Compound  Symmetry  Method  Result
NbCoAl  Cmcm  GGA-PBEsol  unit cell volume 327.4 Å³; number of atoms in the cell 24
MnCr2SnSe6  R3  r²SCAN  unit cell volume (hexagonal axes, Z = 3) 663.9 Å³
Heusler Co2MnGa  Fm-3m  GGA-PBEsol  unit cell volume 178.7 Å³; number of atoms in the cell 16
MoAl2  Cmmm  r²SCAN  unit cell volume 180.3 Å³; number of formula units Z 4
B1 tantalum monocarbide  -  optB88-vdW  unit cell volume (8 atoms) 89.22 Å³
B3As2Sb  I-4m2  rMS-RPBEl  unit cell volume (Z = 2) 184.4 Å³
NbWHfTiO8  Pm  DFT-LDA  unit cell volume 134.3 Å³; number of formula units Z 1
RhCo4  I4/mmm  r²SCAN  unit cell volume (Z = 2) 116.0 Å³; volume per atom 11.60 Å³
YbRu  Pm-3m  r²SCAN  unit cell volume (2 atoms) 36.96 Å³; volume per atom 18.48 Å³
LaTiPb  P6_3/mmc  MACE-MPA-0 (machine-learned potential)  unit cell volume (6 atoms) 154.9 Å³
Y5GaS4  Cmcm  GGA-PBEsol  unit cell volume (40 atoms) 834.4 Å³; volume per atom 20.86 Å³
CsCl-type InRh  Pm-3m  MACE-MPA-0 (machine-learned potential)  unit cell volume (2 atoms) 33.95 Å³
CuVS2  P63mc  r²SCAN  unit cell volume 122.8 Å³; number of atoms in the cell 8; volume per atom 15.35 Å³
CaNiIn2  Cmcm  r²SCAN  unit cell volume 341.0 Å³; number of formula units Z 4
sphalerite zinc(II) selenide  -  GGA-PBEsol  unit cell volume 179.2 Å³; number of atoms in the cell 8
In3P2As  P3m1  PBE+D3  unit cell volume 162.7 Å³; number of formula units Z 1
Bi2O2Se (bismuth oxyselenide)  I4/mmm  r²SCAN  unit cell volume (Z = 2) 186.1 Å³
NbOBr2 (niobium oxide dibromide)  C2  GGA-PBE  unit cell volume (Z = 4) 438.2 Å³
NaGaGeO4  I-4  r²SCAN  unit cell volume 199.7 Å³; number of atoms in the cell 14
rhombohedral indium(III) oxide  -  GGA-PBE  unit cell volume (hexagonal axes, 30 atoms) 394.7 Å³
KMg2Cd2As3  R-3m  HSE  unit cell volume (hexagonal axes, 24 atoms) 621.8 Å³; volume per atom 25.91 Å³
MgRh2S4  Fd-3m  PET-OMat-S (machine-learned potential)  unit cell volume (Z = 8) 1049 Å³
MgNiP2O7  P-1  r2SCAN+U  unit cell volume (Z = 2) 240.7 Å³
monoclinic indium tantalate  -  r²SCAN  unit cell volume 145.1 Å³; number of atoms in the cell 12
CaScS2  P4/mmm  GGA-PBEsol  unit cell volume 77.19 Å³; number of atoms in the cell 4
Sr3Ca3Au4  Amm2  r²SCAN  unit cell volume (20 atoms) 594.4 Å³
NaSi (sodium silicide)  P4_2/nmc  r2SCAN+rVV10  unit cell volume 372.0 Å³; number of atoms in the cell 16
GaIn2N3  Imm2  r²SCAN  unit cell volume (Z = 2) 169.5 Å³
CdIn2SiAs2P2  Fmm2  HSE  unit cell volume (Z = 4) 792.5 Å³
NiCu3Al4  Cmmm  MACE-MPA-0 (machine-learned potential)  unit cell volume (16 atoms) 205.8 Å³
BePbCTe  I212121  GGA-PBEsol  unit cell volume 364.7 Å³; number of atoms in the cell 16; volume per atom 22.79 Å³
Sr2RuAgSi2  P-4m2  GGA-PBEsol  unit cell volume (6 atoms) 140.8 Å³